First-principles data

Q: What does r2SCAN give for Co2GaGe in P4/mmm?
A: The PDOS(E$_F$) of cobalt 3d orbitals per eV per atom of Co is 0.39, the PDOS(E$_F$) of gallium 4s orbitals per eV per atom of Ga is 0.073, the PDOS(E$_F$) of gallium 4p orbitals per eV per atom of Ga is 0.11, the PDOS(E$_F$) of germanium 4s orbitals per eV per atom of Ge is 0.061 and the PDOS(E$_F$) of germanium 4p orbitals per eV per atom of Ge is 0.15.

Task: estimate the r2SCAN result for Li3Mg2USe6 in C2/m, no. 12.
Answer: heat of formation -1.5 eV atom⁻¹

Q: What does r2SCAN+U give for tetragonal MgMn(SeO$_4$)$_2$ in I$\bar{4}$m2?
A: The effective mass of electrons is 0.45 mₑ.

Task: estimate the r2SCAN+rVV10 result for Th (100) on top of Bi$_2$Al$_4$O$_9$ (001) (remark: this method failed a lab check: work of separation).
Answer: W$_{sep}$ 3.67 J/m²